Q: What does r2SCAN+rVV10 give for BiIn2 in P6_3/mmc?
A: The field gradient Vzz (Bi) is -16.3 ×10²¹ V/m², the field gradient's asymmetry (Bi) is 0.00, the quadrupole coupling size (Bi) is 166 MHz and the highest NQR line (Bi) is 27.6 MHz.